DFT results

With r²SCAN, we obtain for VCoGa2 (P4/mmm) a magnitude of e²qQ/h at the Co site of 39.9 MHz, a highest NQR transition frequency for Co of 8.50 MHz, an electric field gradient Vzz at Ga of -3.18 ×10²¹ V/m², a Ga-site field-gradient asymmetry parameter of 0.10, a magnitude of e²qQ/h at the Ga site of 13.1 MHz and a highest NQR transition frequency for Ga of 6.58 MHz.